We ran r2SCAN+rVV10 on BaLa5P6 (C2/m) and found that its C11 is 111 GPa, its C12 is 43.3 GPa, its C13 is 53.6 GPa, its C22 is 112 GPa, its C23 is 53.1 GPa and its C33 is 101 GPa.
When SmHP4O12 (P-1) is calculated with r²SCAN, the C11 is 105 GPa, the C12 is -4.9 GPa, the C13 is 26.6 GPa, the C22 is 76.2 GPa, the C23 is 12.3 GPa and the C33 is 103 GPa.
When C8H14ClNO (P2_1) is calculated with r2SCAN+rVV10, the C11 is 24.3 GPa, the C12 is 9.1 GPa, the C13 is 11.0 GPa, the C22 is 19.2 GPa, the C23 is 9.7 GPa and the C33 is 22.3 GPa.
We ran r²SCAN on BaIr4Si4 (I4/m) and found that its C11 is 228 GPa, its C12 is 135 GPa, its C13 is 135 GPa, its C33 is 257 GPa, its C44 is 68.2 GPa and its C66 is 77.6 GPa.
We ran r²SCAN on HfTi2C3 (Immm) and found that its C44 is 177 GPa, its C55 is 197 GPa and its C66 is 184 GPa.
When Rb3NaW2O8 (P-3m1) is calculated with r²SCAN, the C11 is 51.3 GPa, the C12 is 19.6 GPa, the C13 is 9.8 GPa, the C33 is 85.5 GPa, the C44 is 11.5 GPa and the C14 is 1.4 GPa.
We ran r2SCAN+U on Ti3V2Sb(PO4)6 (R3) and found that its C15 is 6.2 GPa.
We ran r²SCAN on Na2S2O3 (P2_1/c) and found that its C11 is 52.0 GPa, its C12 is 23.1 GPa, its C13 is 16.7 GPa, its C22 is 49.0 GPa, its C23 is 20.7 GPa and its C33 is 50.8 GPa.